Simulation summary

optB88-vdW gives ScIrPdIn in I-4m2 a ΔH_f of -0.8 eV atom⁻¹.
MACE-MPA-0+D3(BJ) (machine-learned potential) predicts that In2Si4O11 in P-1 has a cell volume per atom of 15 Å³ per atom.